Simulation summary

DFT (r2SCAN) gives cubic Ga1 Ir1 Mg1 Ni1 in F-43m, cubic a Ni local moment of 0.30 μ_B and an Ir local moment of 0.07 μ_B.

DFT (r2SCAN) gives Cs3ReF8 in P63mc a Re local moment of 0.97 μ_B.